Computed values

Crystal; Space group; Functional; Remark; Magnetic moment per formula unit [μB]
Li2PdCu; Fm-3m; DFT (r2SCAN); -; 0.00
RbNaCoO3; P21/m; r²SCAN+U; -; 0.00
Ca3Ni2O6; R-3c; DFT (r2SCAN); -; 2.00
Pb3BeO4; P21; hybrid DFT (HSE06); -; 0.00
CeCo3B2; P6/mmm; vdW-DF-cx; -; 0.00
LiCaNdF6; P3; r²SCAN0; 4f moments left out; 0.00
Ta3VCrN5; R3m; HISS; another spin order may be lower; 4.41
MgTiRuSi; F-43m; DFT (r2SCAN); -; 0.00
epsilon-tantalum mononitride; P-62m; r²SCAN+rVV10; -; 0.00
CaFe6Ga6; Immm; DFT (r2SCAN); -; 0.00
FeNi4; I4/m; DFT (LDA); -; 5.17
Hf10Pt3B17; Amm2; DFT (r2SCAN); -; 0.00
Hg2CoSe3; P-4m2; DFT (r2SCAN); -; 0.00
ScIrZn2; Fm-3m; DFT (PBE); -; 0.00
BaAlSn3; R-3m; DFT (r2SCAN); -; 0.00
Rb2PbSnBr6; Fm-3m; r²SCAN+rVV10; -; 0.00